Within r2SCAN+D3(BJ), BrI₂Lu (P2₁/m, No. 11) is found to have a volume of 37 Å³/atom.

ordered Ba₀.₅Sr₀.₂₅Ca₀.₂₅ (Immm, No. 71) was studied in r²SCAN, where its cohesive energy equals 1.98 eV/atom and its density equals 2.89 g/cm³.

GeNi₂ (P6₃/mmc, No. 194) was studied in r²SCAN (remark: metallic, and in good metals electrons carry most of the heat), where its bulk over shear modulus equals 3.86, its longitudinal sound speed equals 5.40 km/s, its transverse sound speed equals 2.37 km/s, its mean sound speed equals 2.67 km/s, its Debye temperature equals 353 K and its minimum lattice thermal conductivity equals 1.1 W/(m K).

AgF₅Zn₂ (Cmcm, No. 63) was studied in GW (G0W0 from r2SCAN), where its calculated band gap equals 4.9 eV.

FeGaHfIr (F4̄3m, No. 216) (at T = 300 K) was studied in r²SCAN, where its median free path (heat carriers) equals 36 nm, its median speed (heat carriers) equals 2.3 km/s and its median lifetime (heat carriers) equals 14 ps.

Within GGA-PBEsol, Al₂O₃ (Cmc2₁, No. 36) (under biaxial strain of +1% in the (001) plane) is found to have an energy relative to the unstrained cell of 1.770 meV/atom and a mean in-plane stress, positive in tension of 2.324 GPa.

Within r²SCAN, GeTc(201) (P2₁3, No. 198) is found to have a surface energy of 2.0 J/m2.

The 193Ir Mössbauer effect in InIrRhZr (I4̄m2, No. 119) was studied in r²SCAN, where its isomer shift against Ir metal (Ir) equals 0.08 mm/s.

Within HSE06, Au2P2S6 (C2/m) is found to have a calculated band gap of 0.0 eV.

Within r²SCAN, AlLiO₂ (Pna2₁, No. 33) is found to have a lattice thermal conductivity in its best direction at 300 K by the Boltzmann equation in r2SCAN of 27.36 W/(m K).

Within r2SCAN with HSE06 band edges, an O self-interstitial in ordered Sr₀.₅Ca₀.₅O (I4₁/amd, No. 141) is found to have a transition level above valence band (0/-2) of 3.13 eV and a transition level below conduction band (0/-2) of 1.89 eV.

YFeGe2O7 (C2/m) was studied in r2SCAN+U, where its mean spins with what they induce (Fe) equals 5 μB.

As₂CaHfO₈ (C2/m, No. 12) was studied in r²SCAN, where its energy above hull equals 30 meV/atom, its cohesive energy equals 5.45 eV/atom, its density equals 4.90 g/cm³ and its formation energy with spin-orbit coupling equals -2.370 eV/atom.

CuRh₅Y₆ (Cmmm, No. 65) was studied in r²SCAN, where its calculated band gap equals 0.0 eV.

Within r2SCAN+U+rVV10 shifted to the HSE06 gap, Cl₈CsMnPb₂ (P1̄, No. 2) is found to have a refractive index at 589 nm (at 24° from c) of 1.94, a refractive index at 589 nm (at 45° from b) of 2.06 and a refractive index at 589 nm (along a) of 2.11.

Within HSE06, Co₂O₁₂S₃ (P1̄, No. 2) is found to have a calculated least direct gap of 2.59 eV.

Within r2SCAN+U+rVV10, MnGeI4 (C2/m) is found to have a hole mass (at 13° from c) of 0.66 m_e, a hole mass (along b) of 1.0 m_e and a hole mass (at 13° from the normal to the bc plane) of 1.4 m_e.

Within r²SCAN, Mg substituting for Li in CLi₂O₃ (P6₃/mcm, No. 193) (site fraction 1/12) is found to have a lattice constant a of 4.599 Å, a lattice constant c of 5.255 Å, a mean distance from the doped site to its 6 nearest neighbours of 2.085 Å and a change in volume per atom of -0.244 %.

FeMn₆ (C2/m, No. 12) was studied in r²SCAN, where its bulk modulus equals 82 GPa.

Within r²SCAN, Hf4N3 (R3m) is found to have a volume of 13 Å³/atom.

Within r²SCAN, Cu₄HfSe₄ (I4̄2m, No. 121) (remark: signs depend on the cell's orientation) is found to have an electrons' part of the Pockels coefficient (r63) of 2.84 pm/V and an electrons' part of the Pockels coefficient (r41) of 2.82 pm/V.

Within HSE06+SOC, holes in Sr6SeS5 (C2/m) is found to have a highest power factor over relaxation time (with a coefficient of at least 100 microvolt per K, 300 K) of 7.0 ×10¹⁰ W/(m K² s).

AlPd₄Zn₅ (C2/m, No. 12) was studied in r²SCAN, where its electrons per atom (filled shells, Pd 4d) equals 9.5, its band centre from the Fermi level (filled shells, Pd 4d) equals -3.50 eV, its electrons per atom (filled shells, Zn 3d) equals 10, its band centre from the Fermi level (filled shells, Zn 3d) equals -7.67 eV, its electrons per atom (filled shells, Al 3p) equals 2.8 and its band centre from the Fermi level (filled shells, Al 3p) equals -3.92 eV.

Within r²SCAN, MgCd2ZnTe4 (Amm2) (remark: without LO-TO splitting) is found to have a highest zone-center phonon of 257 cm-1.

Within r2SCAN+rVV10 with HSE06 band edges, an Al-on-Te antisite in chalcopyrite AlCuTe₂ (remark: further charges may be stable) is found to have a transition level above valence band (0/-1) of 1.22 eV, a transition level below conduction band (0/-1) of 1.04 eV, a transition level above valence band (-1/-2) of 1.69 eV and a transition level below conduction band (-1/-2) of 0.57 eV.

NbPt₂Ti₅ (P4̄m2, No. 115) was studied in r²SCAN, where its permittivity at 633 nm (ε1) equals -9.3 and its permittivity at 633 nm (ε2) equals 29.

Cl₆CrInSn (P312, No. 149) was studied in r2SCAN+U+rVV10, where its energy above hull equals 87 meV/atom, its density equals 3.20 g/cm³ and its formation energy with spin-orbit coupling equals -1.158 eV/atom.

CrF₆Li₄ (P2₁/c, No. 14) was studied in r2SCAN+U, where its electron effective mass equals 15.00 m_e.

Within r2SCAN with HSE06 band edges, N on O's site in ZnSO4 (Pnma) (site 4c at 0.35 0.25 0.45, in the growth that favours it most) (remark: By its imaginary polar vibration the perfect crystal would distort at 0 K, and these numbers are for the undistorted form) is found to have a formation energy with Fermi level at valence band top (charge 0) of 3.41 eV and a formation energy with Fermi level at valence band top (charge -1) of 5.70 eV.

Cl₂FRbSn (P2₁/m, No. 11) was studied in r2SCAN+rVV10, where its electrons per atom (filled shells, Cl 3p) equals 5.5, its band centre from the valence band top (filled shells, Cl 3p) equals -2.33 eV, its electrons per atom (filled shells, F 2p) equals 5.7 and its band centre from the valence band top (filled shells, F 2p) equals -3.92 eV.

O₇ReTb₃ (Amm2, No. 38) was studied in r²SCAN, where its field gradient Vzz (Re) equals -18.0 ×10²¹ V/m², its field gradient's asymmetry (Re) equals 0.28, its quadrupole coupling size (Re) equals 843 MHz and its highest NQR line (Re) equals 249 MHz.

Within r2SCAN+rVV10, P63/mmc Ti2AlC(0001) on Pm-3m Sr3SnO(100) is found to have a work of separation of 2.04 J/m², a shortest distance across of 2.90 Å and a contact potential of 1.47 eV.